Task: estimate the HSE result for a randomly mixed alloy of Cu2ZnSn0.875Ge0.125S4 (space group I-4).
Answer: Ec(k) − E_VBM at zone-boundary k = (0.5, 0.5, 0) 1.75 eV

Task: estimate the HSE result for a random alloy of La0.125Bi0.875VO4 (space group I41/amd).
Answer: Ec(k) − E_VBM at zone-boundary k = (0.5, 0, 0.5) 4.01 eV and Eg to the CB edge at Γ 4.28 eV

Task: estimate the HSE result for a random alloy of ZrTe0.75Se2.25 (space group P21/m).
Answer: band gap from the valence band maximum to the conduction band edge near k = (0.5, 0, −0.4) 0.67 eV, band gap from the valence band maximum to the conduction band edge near k = (0.49, 0.31, −0.32) 0.77 eV, Ec(k) − E_VBM at zone-boundary k = (0.5, 0.5, 0) 0.88 eV, Ec(k) − E_VBM at zone-boundary k = (0, 0, 0.5) 0.92 eV and band gap from the valence band maximum to the conduction band edge near k = (0.11, 0, −0.3) 1.00 eV

Task: estimate the HSE result for a random alloy of ZrSe2.667S0.333 (space group P21/m).
Answer: Ec(k) − E_VBM at zone-boundary k = (0.5, 0, −0.5) 1.23 eV and Ec(k) − E_VBM at zone-boundary k = (0, 0, 0.5) 1.35 eV

Q: What does HSE give for a random alloy of CdGe0.75Si0.25P2 (space group I-42d)?
A: The Ec(k) − E_VBM at zone-boundary k = (0.5, 0.5, 0) is 2.09 eV.

Q: What does HSE give for a randomly mixed alloy of As2S0.312Se2.688 (space group P2_1/c)?
A: The band gap from the valence band maximum to the conduction band edge near k = (0.23, 0.31, −0.28) is 2.10 eV and the Eg to the CB edge at Γ is 2.10 eV.

Task: estimate the HSE result for a random alloy of BN0.969P0.031 (space group F-43m).
Answer: band gap from the valence band maximum to the conduction band edge near k = (0.83, 0, 0) 5.57 eV

Task: estimate the HSE result for a random alloy of ZnSiAs1.25P0.75 (space group I-42d).
Answer: band gap from the valence band maximum to the conduction band edge near k = (0.07, 0, 1) 1.96 eV